Computed values

hydrogen bromide phase III by r2SCAN => magnetic moment 0.00 μB per atom
ordered Cs0.2K0.8F (I4/m) by r2SCAN => magnetic moment 0.00 μB per atom